Simulation summary

Crystal & Symmetry & System & Theory & Remark & Result \\
\hline
C18H15AgN4O4 & P-1 & conduction electrons & r2SCAN + spin-orbit coupling & The electrons are so heavy that they may hop rather than move in bands, which the calculation assumes & Seebeck coefficient S at T = 600 K and doping concentration 1e+18 cm⁻³ -762 μV K⁻¹; Seebeck coefficient S at T = 600 K and doping concentration 1e+19 cm⁻³ -563 μV K⁻¹; Seebeck coefficient S at T = 600 K and doping concentration 1e+20 cm⁻³ -364 μV K⁻¹; Seebeck coefficient S at T = 600 K and doping concentration 1e+21 cm⁻³ -157 μV K⁻¹ \\
BiAlO3 & Pcca & holes & r2SCAN + spin-orbit coupling & - & Seebeck coefficient S at T = 600 K and doping concentration 1e+18 cm⁻³ 697 μV K⁻¹; Seebeck coefficient S at T = 600 K and doping concentration 1e+19 cm⁻³ 499 μV K⁻¹; Seebeck coefficient S at T = 600 K and doping concentration 1e+20 cm⁻³ 305 μV K⁻¹; Seebeck coefficient S at T = 600 K and doping concentration 1e+21 cm⁻³ 131 μV K⁻¹ \\
antifluorite Li$_{2}$Te & - & holes & r2SCAN + spin-orbit coupling & - & Seebeck coefficient S at T = 600 K and doping concentration 1e+18 cm⁻³ 618 μV K⁻¹; Seebeck coefficient S at T = 600 K and doping concentration 1e+19 cm⁻³ 421 μV K⁻¹; Seebeck coefficient S at T = 600 K and doping concentration 1e+20 cm⁻³ 231 μV K⁻¹; Seebeck coefficient S at T = 600 K and doping concentration 1e+21 cm⁻³ 88 μV K⁻¹ \\
Sr2MgBiSb & Cmc21 & holes & HSE06 + spin-orbit coupling & - & Seebeck coefficient S at T = 600 K and doping concentration 1e+18 cm⁻³ 555 μV K⁻¹; Seebeck coefficient S at T = 600 K and doping concentration 1e+19 cm⁻³ 359 μV K⁻¹; Seebeck coefficient S at T = 600 K and doping concentration 1e+20 cm⁻³ 175 μV K⁻¹; Seebeck coefficient S at T = 600 K and doping concentration 1e+21 cm⁻³ 40 μV K⁻¹ \\
Ca$_{5}$As$_{4}$ & Cmce, orthorhombic & electrons & r2SCAN + spin-orbit coupling & The undoped crystal's own electrons and holes change the coefficient by 10 μV/K or more up to 10¹⁹ per cm³ at 600 K and up to 10²⁰ at 900 K, and the second set's often at heavier doping and lower temperature too. Those values hang on the gap, and on giving electrons and holes the same relaxation time. r2SCAN usually makes a gap too narrow. HSE06 gives these bands a gap of 0.80 eV & Seebeck coefficient S at T = 600 K and doping concentration 1e+18 cm⁻³ -162 μV K⁻¹; Seebeck coefficient S at T = 600 K and doping concentration 1e+19 cm⁻³ -496 μV K⁻¹; Seebeck coefficient S at T = 600 K and doping concentration 1e+20 cm⁻³ -359 μV K⁻¹; Seebeck coefficient S at T = 600 K and doping concentration 1e+21 cm⁻³ -157 μV K⁻¹ \\
Ba$_{2}$Cu$_{2}$S$_{3}$ & C2/m, monoclinic & electrons & r2SCAN + spin-orbit coupling & The undoped crystal's own electrons and holes change the coefficient by 10 μV/K or more up to 10¹⁹ per cm³ at 900 K, and the second set's often at heavier doping and lower temperature too. Those values hang on the gap, and on giving electrons and holes the same relaxation time. r2SCAN usually makes a gap too narrow. HSE06 gives these bands a gap of 1.49 eV & Seebeck coefficient S at T = 600 K and doping concentration 1e+18 cm⁻³ -532 μV K⁻¹; Seebeck coefficient S at T = 600 K and doping concentration 1e+19 cm⁻³ -344 μV K⁻¹; Seebeck coefficient S at T = 600 K and doping concentration 1e+20 cm⁻³ -162 μV K⁻¹; Seebeck coefficient S at T = 600 K and doping concentration 1e+21 cm⁻³ -48 μV K⁻¹ \\
ordered HfSe$_{0.5}$S$_{1.5}$ & P$\bar{3}$m1, trigonal & electrons & r2SCAN + spin-orbit coupling & The undoped crystal's own electrons and holes change the coefficient by 10 μV/K or more up to 10¹⁸ per cm³ at 900 K, and the second set's often at heavier doping and lower temperature too. Those values hang on the gap, and on giving electrons and holes the same relaxation time. r2SCAN usually makes a gap too narrow. HSE06 gives these bands a gap of 1.44 eV & Seebeck coefficient S at T = 600 K and doping concentration 1e+18 cm⁻³ -576 μV K⁻¹; Seebeck coefficient S at T = 600 K and doping concentration 1e+19 cm⁻³ -381 μV K⁻¹; Seebeck coefficient S at T = 600 K and doping concentration 1e+20 cm⁻³ -218 μV K⁻¹; Seebeck coefficient S at T = 600 K and doping concentration 1e+21 cm⁻³ -132 μV K⁻¹ \\
Y$_{2}$HfO$_{5}$ & Cmcm, orthorhombic & holes & HSE06 + spin-orbit coupling & - & Seebeck coefficient S at T = 600 K and doping concentration 1e+18 cm⁻³ 741 μV K⁻¹; Seebeck coefficient S at T = 600 K and doping concentration 1e+19 cm⁻³ 543 μV K⁻¹; Seebeck coefficient S at T = 600 K and doping concentration 1e+20 cm⁻³ 346 μV K⁻¹; Seebeck coefficient S at T = 600 K and doping concentration 1e+21 cm⁻³ 160 μV K⁻¹ \\
keatite (SiO2) & P43212 & holes & r2SCAN + spin-orbit coupling & The holes are so heavy that they may hop rather than move in bands, which the calculation assumes & Seebeck coefficient S at T = 600 K and doping concentration 1e+18 cm⁻³ 815 μV K⁻¹; Seebeck coefficient S at T = 600 K and doping concentration 1e+19 cm⁻³ 616 μV K⁻¹; Seebeck coefficient S at T = 600 K and doping concentration 1e+20 cm⁻³ 418 μV K⁻¹; Seebeck coefficient S at T = 600 K and doping concentration 1e+21 cm⁻³ 219 μV K⁻¹ \\
NaCl-type TbP & - & holes & r2SCAN + spin-orbit coupling & The undoped crystal's own electrons and holes change the coefficient by 10 μV/K or more up to 10²⁰ per cm³ at 300 K, up to 10²¹ at 600 K and up to 10²¹ at 900 K, and the second set's often at heavier doping and lower temperature too. Those values, of which some even have their sign reversed, hang on the overlap, and on giving electrons and holes the same relaxation time. r2SCAN can close a real gap. In the DFT code and without spin-orbit coupling, HSE06 gives these bands no gap & Seebeck coefficient S at T = 600 K and doping concentration 1e+18 cm⁻³ -8 μV K⁻¹; Seebeck coefficient S at T = 600 K and doping concentration 1e+19 cm⁻³ -8 μV K⁻¹; Seebeck coefficient S at T = 600 K and doping concentration 1e+20 cm⁻³ -5 μV K⁻¹; Seebeck coefficient S at T = 600 K and doping concentration 1e+21 cm⁻³ 22 μV K⁻¹ \\
PrBi$_{2}$O$_{4}$I & P4/mmm, tetragonal & holes & r2SCAN + spin-orbit coupling & - & Seebeck coefficient S at T = 600 K and doping concentration 1e+18 cm⁻³ 691 μV K⁻¹; Seebeck coefficient S at T = 600 K and doping concentration 1e+19 cm⁻³ 493 μV K⁻¹; Seebeck coefficient S at T = 600 K and doping concentration 1e+20 cm⁻³ 296 μV K⁻¹; Seebeck coefficient S at T = 600 K and doping concentration 1e+21 cm⁻³ 115 μV K⁻¹ \\
Ag2CdSnSe2S2 & Fmm2 & holes & HSE06 + spin-orbit coupling & - & Seebeck coefficient S at T = 600 K and doping concentration 1e+18 cm⁻³ 615 μV K⁻¹; Seebeck coefficient S at T = 600 K and doping concentration 1e+19 cm⁻³ 419 μV K⁻¹; Seebeck coefficient S at T = 600 K and doping concentration 1e+20 cm⁻³ 237 μV K⁻¹; Seebeck coefficient S at T = 600 K and doping concentration 1e+21 cm⁻³ 114 μV K⁻¹ \\
anatase HfO2 & I41/amd & holes & HSE06 + spin-orbit coupling & - & Seebeck coefficient S at T = 600 K and doping concentration 1e+18 cm⁻³ 825 μV K⁻¹; Seebeck coefficient S at T = 600 K and doping concentration 1e+19 cm⁻³ 626 μV K⁻¹; Seebeck coefficient S at T = 600 K and doping concentration 1e+20 cm⁻³ 430 μV K⁻¹; Seebeck coefficient S at T = 600 K and doping concentration 1e+21 cm⁻³ 242 μV K⁻¹ \\
KPrPdO$_{3}$ & C2/m, monoclinic & holes & r2SCAN + spin-orbit coupling & The undoped crystal's own electrons and holes change the coefficient by 10 μV/K or more up to 10¹⁸ per cm³ at 600 K and up to 10²⁰ at 900 K, and the second set's often at heavier doping and lower temperature too. Those values, of which some even have their sign reversed, hang on the gap, and on giving electrons and holes the same relaxation time. r2SCAN usually makes a gap too narrow. In the DFT code and without spin-orbit coupling, HSE06 gives these bands a gap of 2.33 eV & Seebeck coefficient S at T = 600 K and doping concentration 1e+18 cm⁻³ 451 μV K⁻¹; Seebeck coefficient S at T = 600 K and doping concentration 1e+19 cm⁻³ 598 μV K⁻¹; Seebeck coefficient S at T = 600 K and doping concentration 1e+20 cm⁻³ 404 μV K⁻¹; Seebeck coefficient S at T = 600 K and doping concentration 1e+21 cm⁻³ 202 μV K⁻¹ \\
CsSmS$_{2}$ & P6$_{3}$/mmc, hexagonal & electrons & hybrid DFT (HSE06) & - & Seebeck coefficient S at T = 600 K and doping concentration 1e+18 cm⁻³ -608 μV K⁻¹; Seebeck coefficient S at T = 600 K and doping concentration 1e+19 cm⁻³ -410 μV K⁻¹; Seebeck coefficient S at T = 600 K and doping concentration 1e+20 cm⁻³ -218 μV K⁻¹; Seebeck coefficient S at T = 600 K and doping concentration 1e+21 cm⁻³ -68 μV K⁻¹ \\
Mg$_{3}$Nb$_{2}$O$_{8}$ & Cmce, orthorhombic & electrons & r2SCAN + spin-orbit coupling & - & Seebeck coefficient S at T = 600 K and doping concentration 1e+18 cm⁻³ -774 μV K⁻¹; Seebeck coefficient S at T = 600 K and doping concentration 1e+19 cm⁻³ -575 μV K⁻¹; Seebeck coefficient S at T = 600 K and doping concentration 1e+20 cm⁻³ -378 μV K⁻¹; Seebeck coefficient S at T = 600 K and doping concentration 1e+21 cm⁻³ -188 μV K⁻¹ \\
CdZnSe2 & P3m1 & holes & HSE06 + spin-orbit coupling & - & Seebeck coefficient S at T = 600 K and doping concentration 1e+18 cm⁻³ 562 μV K⁻¹; Seebeck coefficient S at T = 600 K and doping concentration 1e+19 cm⁻³ 368 μV K⁻¹; Seebeck coefficient S at T = 600 K and doping concentration 1e+20 cm⁻³ 200 μV K⁻¹; Seebeck coefficient S at T = 600 K and doping concentration 1e+21 cm⁻³ 80 μV K⁻¹ \\
TaPtS$_{5}$ & Cmcm, orthorhombic & electrons & r2SCAN + spin-orbit coupling & The undoped crystal's own electrons and holes change the coefficient by 10 μV/K or more up to 10²⁰ per cm³ at 300 K, up to 10²⁰ at 600 K and up to 10²¹ at 900 K, and the second set's often at heavier doping and lower temperature too. Those values, of which some even have their sign reversed, hang on the overlap, and on giving electrons and holes the same relaxation time. r2SCAN can close a real gap. HSE06 gives these bands no gap & Seebeck coefficient S at T = 600 K and doping concentration 1e+21 cm⁻³ -7 μV K⁻¹ \\
Mg$_{3}$PtO$_{2}$(BO$_{3}$)$_{2}$ & C2/m, monoclinic & electrons & r2SCAN + spin-orbit coupling & The electrons are so heavy that they may hop rather than move in bands, which the calculation assumes & Seebeck coefficient S at T = 600 K and doping concentration 1e+18 cm⁻³ -845 μV K⁻¹; Seebeck coefficient S at T = 600 K and doping concentration 1e+19 cm⁻³ -646 μV K⁻¹; Seebeck coefficient S at T = 600 K and doping concentration 1e+20 cm⁻³ -448 μV K⁻¹; Seebeck coefficient S at T = 600 K and doping concentration 1e+21 cm⁻³ -246 μV K⁻¹ \\
Ba4Bi2O & P21/m & holes & HSE06 + spin-orbit coupling & - & Seebeck coefficient S at T = 600 K and doping concentration 1e+18 cm⁻³ 516 μV K⁻¹; Seebeck coefficient S at T = 600 K and doping concentration 1e+19 cm⁻³ 328 μV K⁻¹; Seebeck coefficient S at T = 600 K and doping concentration 1e+20 cm⁻³ 160 μV K⁻¹; Seebeck coefficient S at T = 600 K and doping concentration 1e+21 cm⁻³ 39 μV K⁻¹ \\
RbDyS$_{2}$ & R$\bar{3}$m, rhombohedral & electrons & hybrid DFT (HSE06) & - & Seebeck coefficient S at T = 600 K and doping concentration 1e+18 cm⁻³ -617 μV K⁻¹; Seebeck coefficient S at T = 600 K and doping concentration 1e+19 cm⁻³ -420 μV K⁻¹; Seebeck coefficient S at T = 600 K and doping concentration 1e+20 cm⁻³ -228 μV K⁻¹; Seebeck coefficient S at T = 600 K and doping concentration 1e+21 cm⁻³ -78 μV K⁻¹ \\
Ca5SnS6 & C2/m & electrons & r2SCAN + spin-orbit coupling & - & Seebeck coefficient S at T = 600 K and doping concentration 1e+18 cm⁻³ -601 μV K⁻¹; Seebeck coefficient S at T = 600 K and doping concentration 1e+19 cm⁻³ -403 μV K⁻¹; Seebeck coefficient S at T = 600 K and doping concentration 1e+20 cm⁻³ -212 μV K⁻¹; Seebeck coefficient S at T = 600 K and doping concentration 1e+21 cm⁻³ -62 μV K⁻¹ \\
K$_{2}$AgP & Cmcm, orthorhombic & electrons & HSE06 + spin-orbit coupling & - & Seebeck coefficient S at T = 600 K and doping concentration 1e+18 cm⁻³ -492 μV K⁻¹; Seebeck coefficient S at T = 600 K and doping concentration 1e+19 cm⁻³ -297 μV K⁻¹; Seebeck coefficient S at T = 600 K and doping concentration 1e+20 cm⁻³ -128 μV K⁻¹; Seebeck coefficient S at T = 600 K and doping concentration 1e+21 cm⁻³ -58 μV K⁻¹ \\
NaZnP & P4/nmm, tetragonal & electrons & r2SCAN + spin-orbit coupling & - & Seebeck coefficient S at T = 600 K and doping concentration 1e+18 cm⁻³ -501 μV K⁻¹; Seebeck coefficient S at T = 600 K and doping concentration 1e+19 cm⁻³ -305 μV K⁻¹; Seebeck coefficient S at T = 600 K and doping concentration 1e+20 cm⁻³ -125 μV K⁻¹ \\
Ca2Ga2O5 & Ima2 & holes & HSE06 + spin-orbit coupling & - & Seebeck coefficient S at T = 600 K and doping concentration 1e+18 cm⁻³ 658 μV K⁻¹; Seebeck coefficient S at T = 600 K and doping concentration 1e+19 cm⁻³ 460 μV K⁻¹; Seebeck coefficient S at T = 600 K and doping concentration 1e+20 cm⁻³ 262 μV K⁻¹; Seebeck coefficient S at T = 600 K and doping concentration 1e+21 cm⁻³ 78 μV K⁻¹ \\
rock-salt NaF & Fm$\bar{3}$m, cubic & holes & r2SCAN + spin-orbit coupling & The holes are so heavy that they may hop rather than move in bands, which the calculation assumes & Seebeck coefficient S at T = 600 K and doping concentration 1e+18 cm⁻³ 912 μV K⁻¹; Seebeck coefficient S at T = 600 K and doping concentration 1e+19 cm⁻³ 714 μV K⁻¹; Seebeck coefficient S at T = 600 K and doping concentration 1e+20 cm⁻³ 517 μV K⁻¹; Seebeck coefficient S at T = 600 K and doping concentration 1e+21 cm⁻³ 323 μV K⁻¹ \\
KCu$_{3}$Se$_{2}$ & C2/m, monoclinic & electrons & HSE06 + spin-orbit coupling & - & Seebeck coefficient S at T = 600 K and doping concentration 1e+18 cm⁻³ -396 μV K⁻¹; Seebeck coefficient S at T = 600 K and doping concentration 1e+19 cm⁻³ -208 μV K⁻¹; Seebeck coefficient S at T = 600 K and doping concentration 1e+20 cm⁻³ -75 μV K⁻¹ \\
Cu4TiS4 & I-42m & holes & HSE06 + spin-orbit coupling & - & Seebeck coefficient S at T = 600 K and doping concentration 1e+18 cm⁻³ 757 μV K⁻¹; Seebeck coefficient S at T = 600 K and doping concentration 1e+19 cm⁻³ 559 μV K⁻¹; Seebeck coefficient S at T = 600 K and doping concentration 1e+20 cm⁻³ 363 μV K⁻¹; Seebeck coefficient S at T = 600 K and doping concentration 1e+21 cm⁻³ 179 μV K⁻¹ \\
CaAgAlF$_{6}$ & P$\bar{3}$1c, trigonal & electrons & r2SCAN + spin-orbit coupling & - & Seebeck coefficient S at T = 600 K and doping concentration 1e+18 cm⁻³ -518 μV K⁻¹; Seebeck coefficient S at T = 600 K and doping concentration 1e+19 cm⁻³ -322 μV K⁻¹; Seebeck coefficient S at T = 600 K and doping concentration 1e+20 cm⁻³ -144 μV K⁻¹ \\
MgSi2B12 & Pnma & holes & HSE06 + spin-orbit coupling & - & Seebeck coefficient S at T = 600 K and doping concentration 1e+18 cm⁻³ 695 μV K⁻¹; Seebeck coefficient S at T = 600 K and doping concentration 1e+19 cm⁻³ 497 μV K⁻¹; Seebeck coefficient S at T = 600 K and doping concentration 1e+20 cm⁻³ 299 μV K⁻¹; Seebeck coefficient S at T = 600 K and doping concentration 1e+21 cm⁻³ 108 μV K⁻¹ \\
CsNdTa$_{2}$O$_{7}$ & P4/mmm, tetragonal & electrons & r2SCAN + spin-orbit coupling & - & Seebeck coefficient S at T = 600 K and doping concentration 1e+18 cm⁻³ -540 μV K⁻¹; Seebeck coefficient S at T = 600 K and doping concentration 1e+19 cm⁻³ -342 μV K⁻¹; Seebeck coefficient S at T = 600 K and doping concentration 1e+20 cm⁻³ -154 μV K⁻¹; Seebeck coefficient S at T = 600 K and doping concentration 1e+21 cm⁻³ -40 μV K⁻¹ \\
Ag$_{2}$MgP$_{2}$S$_{6}$ & C2/c, monoclinic & electrons & r2SCAN + spin-orbit coupling & - & Seebeck coefficient S at T = 600 K and doping concentration 1e+18 cm⁻³ -564 μV K⁻¹; Seebeck coefficient S at T = 600 K and doping concentration 1e+19 cm⁻³ -367 μV K⁻¹; Seebeck coefficient S at T = 600 K and doping concentration 1e+20 cm⁻³ -179 μV K⁻¹; Seebeck coefficient S at T = 600 K and doping concentration 1e+21 cm⁻³ -58 μV K⁻¹ \\